Q: What does DFT-PBE give for PdRuSi2 [P21/m, no. 11]?
A: The volume of the conventional unit cell is 114.2 Å³ and the number of atoms in the cell is 8.

Task: estimate the DFT-PBEsol result for Th4SbTe3 [Pm-3m, no. 221].
Answer: unit cell volume 244.6 Å³ and number of atoms in the cell 8

Q: What does DFT (r2SCAN) give for K2CaP4O12 [I-4, no. 82]?
A: The volume of the unit cell (Z = 2) is 533.9 Å³ and the volume per atom is 14.05 Å³.

Q: What does DFT-PBEsol give for Mn2Co5Pt [P4/mmm, no. 123]?
A: The volume of the conventional unit cell (8 atoms) is 86.59 Å³.